{"compound": "CsCl-type AuY", "method": "PET-OMAD-S (machine-learned potential)", "volume of the unit cell (2 atoms) [Å³]": 44.64}
{"compound": "HgVO3", "space_group": "P-1", "method": "rev-vdW-DF2", "volume of the unit cell [Å³]": 146.9, "number of atoms in the cell": 10}
{"compound": "Hf2Zr2NbN5", "space_group": "I4mm", "method": "MACE-MPA-0 (machine-learned potential)", "volume of the unit cell [Å³]": 235.7, "number of atoms in the cell": 20}
{"compound": "Mg2NbO2F3", "space_group": "Pmn21", "method": "DFT (r2SCAN)", "volume of the unit cell [Å³]": 185.4, "number of atoms in the cell": 16}
{"compound": "CsPbO(CO3)", "space_group": "P1", "method": "DFT (r2SCAN)", "volume of the unit cell (14 atoms) [Å³]": 246.7}
{"compound": "PrFeOS2", "space_group": "Pbcm", "method": "DFT (r2SCAN)", "volume of the unit cell (Z = 4) [Å³]": 363.0, "volume per atom [Å³]": 18.15}
{"compound": "Ag6Mo10O33", "space_group": "P-1", "method": "r2SCAN+rVV10", "volume of the unit cell (Z = 1) [Å³]": 636.0}
{"compound": "WAs2", "space_group": "P6422", "method": "HISS", "volume of the unit cell (Z = 3) [Å³]": 141.7}
{"compound": "altaite (PbTe)", "method": "DFT (r2SCAN)", "volume of the unit cell [Å³]": 279.2, "number of atoms in the cell": 8}
{"compound": "BaCa2Ga2Ge2", "space_group": "Immm", "method": "DFT (r2SCAN)", "volume of the unit cell (14 atoms) [Å³]": 369.2}
{"compound": "Na2SnGeTe4", "space_group": "Fmm2", "method": "hybrid DFT (HSE06)", "volume of the unit cell [Å³]": 1196, "number of atoms in the cell": 32, "volume per atom [Å³]": 37.36}
{"compound": "V2Al3", "space_group": "C2/m", "method": "DFT (r2SCAN)", "volume of the unit cell (10 atoms) [Å³]": 143.4, "volume per atom [Å³]": 14.34}